Task: estimate the DFT-r2SCAN result for Mg3Ni2Al [Fd-3m, No. 227].
Answer: E_form -0.32 eV atom⁻¹

Task: estimate the DFT-r2SCAN result for Y4C2Cl5 [C2/m, No. 12] (spin-paired calculation).
Answer: E_form -1.87 eV atom⁻¹

Q: What does DFT-r2SCAN give for TiVC [I-42d]?
A: The E_form is -0.63 eV atom⁻¹.

Q: What does DFT-r2SCAN give for MgIr4B3 [Pmmm, No. 47]?
A: The E_form is -0.39 eV atom⁻¹.

Q: What does DFT-r2SCAN give for Ti6PdSb2 [P-62m]?
A: The E_form is -0.47 eV atom⁻¹.

Task: estimate the DFT-HSE06 result for ScNbO4 (scandium niobate) [I4_1/a, No. 88].
Answer: E_form -3.24 eV atom⁻¹

Task: estimate the PET-OMat-S (machine-learned potential) result for NbPtS2Se2 [Pm, No. 6] (remark: doubtful: it includes the strain energy of another functional's geometry).
Answer: E_form -0.55 eV atom⁻¹

Q: What does DFT-r2SCAN give for Cu2MnIn [Fm-3m]?
A: The E_form is -0.06 eV atom⁻¹.

Task: estimate the DFT-r2SCAN result for FeRh3 [Pm-3m, No. 221].
Answer: E_form -0.10 eV atom⁻¹

Task: estimate the DFT-r2SCAN result for CaNi4P2 [P4_2/mnm, No. 136].
Answer: E_form -0.72 eV atom⁻¹

Q: What does vdW-DF-cx give for MgAgHg2Te4 [Ama2, No. 40] (remark: doubtful: it includes the strain energy of another functional's geometry)?
A: The E_form is -0.17 eV atom⁻¹.

Task: estimate the r2SCAN+rVV10 result for CsKAuSb [P2_1/m, No. 11].
Answer: E_form -0.61 eV atom⁻¹

Q: What does DFT-r2SCAN give for La2TiPdAs2O2 [P-4m2, No. 115]?
A: The E_form is -2.28 eV atom⁻¹.

Q: What does DFT-r2SCAN give for monoclinic penkvilksite (Na2TiSi4O11·2H2O)?
A: The E_form is -2.48 eV atom⁻¹.

Task: estimate the HSE06+D3 result for BaCu2SnSe4 (CBTSe) [Ama2, No. 40].
Answer: E_form -0.89 eV atom⁻¹

Q: What does DFT-PBEsol give for AuCu2 [C2/m, No. 12]?
A: The E_form is -0.02 eV atom⁻¹.